Simulation summary

According to r2SCAN meta-GGA, NiCu<sub>2</sub>S<sub>3</sub> (Imm2) has a ⟨q<sub>Bader</sub>⟩(Cu) of 0.64 e, a ⟨q<sub>Bader</sub>⟩(Ni) of 0.70 e and a ⟨q<sub>Bader</sub>⟩(S) of -0.66 e. At the r2SCAN meta-GGA level, CuBa<sub>4</sub>Sb<sub>3</sub>O<sub>12</sub> (Im-3m) shows a ⟨q<sub>Bader</sub>⟩(Ba) of 1.60 e, a ⟨q<sub>Bader</sub>⟩(Cu) of 0.99 e, a ⟨q<sub>Bader</sub>⟩(Sb) of 2.91 e and a ⟨q<sub>Bader</sub>⟩(O) of -1.34 e. At the r2SCAN meta-GGA level, NiMg<sub>3</sub> (Pnma) shows a ⟨q<sub>Bader</sub>⟩(Mg) of 1.35 e and a ⟨q<sub>Bader</sub>⟩(Ni) of -4.05 e. According to r2SCAN meta-GGA, ZrCrAgS<sub>4</sub> (P2/m) has a ⟨q<sub>Bader</sub>⟩(Ag) of 0.57 e, a ⟨q<sub>Bader</sub>⟩(Cr) of 1.40 e, a ⟨q<sub>Bader</sub>⟩(Zr) of 2.19 e and a ⟨q<sub>Bader</sub>⟩(S) of -1.04 e. At the r2SCAN meta-GGA level, EuGe<sub>3</sub> (P6<sub>3</sub>/mmc) shows a ⟨q<sub>Bader</sub>⟩(Eu) of 1.33 e and a ⟨q<sub>Bader</sub>⟩(Ge) of -0.44 e. According to r2SCAN meta-GGA, YZrZn4 (Pmmm) has a ⟨q<sub>Bader</sub>⟩(Y) of 1.60 e, a ⟨q<sub>Bader</sub>⟩(Zr) of 1.38 e and a ⟨q<sub>Bader</sub>⟩(Zn) of -0.74 e. At the r2SCAN meta-GGA level, Sn<sub>3</sub>InNi<sub>4</sub>Ca<sub>2</sub> (P-4m2) shows a ⟨q<sub>Bader</sub>⟩(Ca) of 1.42 e, a ⟨q<sub>Bader</sub>⟩(Ni) of -0.60 e, a ⟨q<sub>Bader</sub>⟩(In) of 0.08 e and a ⟨q<sub>Bader</sub>⟩(Sn) of -0.18 e. At the r2SCAN+rVV10 level, La3PSe2 (C2/m) shows a ⟨q<sub>Bader</sub>⟩(La) of 1.60 e, a ⟨q<sub>Bader</sub>⟩(P) of -1.90 e and a ⟨q<sub>Bader</sub>⟩(Se) of -1.45 e. At the r2SCAN meta-GGA level, Y<sub>7</sub>GdO<sub>12</sub> (I2<sub>1</sub>2<sub>1</sub>2<sub>1</sub>) shows a ⟨q<sub>Bader</sub>⟩(Gd) of 2.12 e, a ⟨q<sub>Bader</sub>⟩(Y) of 2.21 e and a ⟨q<sub>Bader</sub>⟩(O) of -1.47 e. At the r2SCAN+rVV10 level, HgBaS<sub>2</sub> (Pmc2<sub>1</sub>) shows a ⟨q<sub>Bader</sub>⟩(Ba) of 1.50 e, a ⟨q<sub>Bader</sub>⟩(Hg) of 0.48 e and a ⟨q<sub>Bader</sub>⟩(S) of -0.99 e. According to r2SCAN+rVV10, C<sub>8</sub>H<sub>6</sub>ClI (P1) has a ⟨q<sub>Bader</sub>⟩(C) of -0.04 e, a ⟨q<sub>Bader</sub>⟩(H) of 0.07 e, a ⟨q<sub>Bader</sub>⟩(I) of 0.12 e and a ⟨q<sub>Bader</sub>⟩(Cl) of -0.26 e. At the r2SCAN meta-GGA level, K2CrF8 (C2/m) shows a ⟨q<sub>Bader</sub>⟩(K) of 0.92 e, a ⟨q<sub>Bader</sub>⟩(Cr) of 2.49 e and a ⟨q<sub>Bader</sub>⟩(F) of -0.54 e. According to r2SCAN+rVV10, ReTl<sub>6</sub>Cl<sub>12</sub> (R-3) has a ⟨q<sub>Bader</sub>⟩(Tl) of 0.80 e, a ⟨q<sub>Bader</sub>⟩(Re) of 1.91 e and a ⟨q<sub>Bader</sub>⟩(Cl) of -0.56 e. At the r2SCAN meta-GGA level, ordered TiPtIn<sub>0.5</sub>Al<sub>0.5</sub> (P-6m2) shows a ⟨q<sub>Bader</sub>⟩(Ti) of 1.31 e, a ⟨q<sub>Bader</sub>⟩(Pt) of -2.29 e, a ⟨q<sub>Bader</sub>⟩(In) of 0.36 e and a ⟨q<sub>Bader</sub>⟩(Al) of 1.59 e. At the r2SCAN meta-GGA level, Au<sub>7</sub>Ca<sub>2</sub>Ge (P-4m2) shows a ⟨q<sub>Bader</sub>⟩(Ca) of 1.49 e, a ⟨q<sub>Bader</sub>⟩(Au) of -0.47 e and a ⟨q<sub>Bader</sub>⟩(Ge) of 0.34 e. According to r2SCAN meta-GGA, Al<sub>2</sub>FeZr<sub>3</sub>Hf<sub>3</sub> (P-62m) has a ⟨q<sub>Bader</sub>⟩(Hf) of 0.78 e, a ⟨q<sub>Bader</sub>⟩(Zr) of 0.92 e, a ⟨q<sub>Bader</sub>⟩(Fe) of -2.17 e and a ⟨q<sub>Bader</sub>⟩(Al) of -1.46 e. According to r2SCAN+U+rVV10, MnRbCsCl<sub>4</sub> (P2<sub>1</sub>/m) has a ⟨q<sub>Bader</sub>⟩(Cs) of 0.88 e, a ⟨q<sub>Bader</sub>⟩(Rb) of 0.86 e, a ⟨q<sub>Bader</sub>⟩(Mn) of 1.37 e and a ⟨q<sub>Bader</sub>⟩(Cl) of -0.78 e. According to r2SCAN+rVV10, C<sub>19</sub>H<sub>10</sub>ClNO<sub>4</sub> (Cc) has a ⟨q<sub>Bader</sub>⟩(C) of 0.26 e, a ⟨q<sub>Bader</sub>⟩(H) of 0.14 e, a ⟨q<sub>Bader</sub>⟩(O) of -1.18 e, a ⟨q<sub>Bader</sub>⟩(N) of -1.33 e and a ⟨q<sub>Bader</sub>⟩(Cl) of -0.21 e. According to r2SCAN+rVV10, AlCuBa<sub>2</sub> (R3m) has a ⟨q<sub>Bader</sub>⟩(Ba) of 0.76 e, a ⟨q<sub>Bader</sub>⟩(Cu) of -1.30 e and a ⟨q<sub>Bader</sub>⟩(Al) of -0.23 e. At the r2SCAN meta-GGA level, PdCuAg (Cmcm) shows a ⟨q<sub>Bader</sub>⟩(Pd) of -0.26 e, a ⟨q<sub>Bader</sub>⟩(Cu) of 0.19 e and a ⟨q<sub>Bader</sub>⟩(Ag) of 0.07 e. At the r2SCAN meta-GGA level, PuPa<sub>2</sub>Ce<sub>3</sub>N<sub>6</sub> (C2/m) shows a ⟨q<sub>Bader</sub>⟩(Ce) of 1.51 e, a ⟨q<sub>Bader</sub>⟩(Pa) of 2.23 e, a ⟨q<sub>Bader</sub>⟩(Pu) of 1.62 e and a ⟨q<sub>Bader</sub>⟩(N) of -1.77 e. According to r2SCAN+rVV10, CsK2Cu3As2 (R-3m) has a ⟨q<sub>Bader</sub>⟩(Cs) of 0.70 e, a ⟨q<sub>Bader</sub>⟩(K) of 0.75 e, a ⟨q<sub>Bader</sub>⟩(Cu) of -0.04 e and a ⟨q<sub>Bader</sub>⟩(As) of -1.04 e. According to r2SCAN meta-GGA, Ir<sub>2</sub>CoLa<sub>6</sub> (P2<sub>1</sub>/c) has a ⟨q<sub>Bader</sub>⟩(La) of 0.95 e, a ⟨q<sub>Bader</sub>⟩(Co) of -1.49 e and a ⟨q<sub>Bader</sub>⟩(Ir) of -2.12 e. At the r2SCAN meta-GGA level, cubic Ba₂RhZrO₆ (Fm3̄m) shows a ⟨q<sub>Bader</sub>⟩(Ba) of 1.58 e, a ⟨q<sub>Bader</sub>⟩(Rh) of 1.64 e, a ⟨q<sub>Bader</sub>⟩(Zr) of 2.58 e and a ⟨q<sub>Bader</sub>⟩(O) of -1.23 e. At the r2SCAN meta-GGA level, Mg<sub>3</sub>Ca<sub>4</sub>Sr<sub>2</sub>Ba<sub>3</sub>Si<sub>6</sub>O<sub>24</sub> (P3) shows a ⟨q<sub>Bader</sub>⟩(Ba) of 1.62 e, a ⟨q<sub>Bader</sub>⟩(Sr) of 1.61 e, a ⟨q<sub>Bader</sub>⟩(Ca) of 1.62 e, a ⟨q<sub>Bader</sub>⟩(Mg) of 1.77 e, a ⟨q<sub>Bader</sub>⟩(Si) of 3.29 e and a ⟨q<sub>Bader</sub>⟩(O) of -1.65 e. According to r2SCAN+U, Mn<sub>3</sub>KCs<sub>2</sub>F<sub>12</sub> (C2/c) has a ⟨q<sub>Bader</sub>⟩(Cs) of 0.95 e, a ⟨q<sub>Bader</sub>⟩(K) of 0.91 e, a ⟨q<sub>Bader</sub>⟩(Mn) of 2.04 e and a ⟨q<sub>Bader</sub>⟩(F) of -0.74 e. At the r2SCAN meta-GGA level, Pd<sub>4</sub>La<sub>2</sub>GeSb<sub>3</sub> (P-4m2) shows a ⟨q<sub>Bader</sub>⟩(La) of 1.61 e, a ⟨q<sub>Bader</sub>⟩(Pd) of -0.71 e, a ⟨q<sub>Bader</sub>⟩(Ge) of -0.07 e and a ⟨q<sub>Bader</sub>⟩(Sb) of -0.11 e. According to r2SCAN+rVV10, HgBa<sub>2</sub> (I4/mmm) has a ⟨q<sub>Bader</sub>⟩(Ba) of 0.81 e and a ⟨q<sub>Bader</sub>⟩(Hg) of -1.62 e. According to r2SCAN+rVV10, BeCd<sub>4</sub>Te<sub>5</sub> (I-4) has a ⟨q<sub>Bader</sub>⟩(Cd) of 0.60 e, a ⟨q<sub>Bader</sub>⟩(Be) of 1.55 e and a ⟨q<sub>Bader</sub>⟩(Te) of -0.79 e. At the r2SCAN+U level, GaCoO<sub>3</sub> (R-3) shows a ⟨q<sub>Bader</sub>⟩(Co) of 1.53 e, a ⟨q<sub>Bader</sub>⟩(Ga) of 1.99 e and a ⟨q<sub>Bader</sub>⟩(O) of -1.17 e. At the r2SCAN meta-GGA level, Zn<sub>12</sub>PtMg<sub>16</sub> (Cm) shows a ⟨q<sub>Bader</sub>⟩(Mg) of 1.44 e, a ⟨q<sub>Bader</sub>⟩(Pt) of -3.12 e and a ⟨q<sub>Bader</sub>⟩(Zn) of -1.66 e. According to r2SCAN+rVV10, C<sub>12</sub>H<sub>12</sub>N<sub>4</sub>O<sub>2</sub>S (P-1) has a ⟨q<sub>Bader</sub>⟩(C) of 0.27 e, a ⟨q<sub>Bader</sub>⟩(H) of 0.10 e, a ⟨q<sub>Bader</sub>⟩(O) of -0.54 e, a ⟨q<sub>Bader</sub>⟩(N) of -0.91 e and a ⟨q<sub>Bader</sub>⟩(S) of 0.28 e.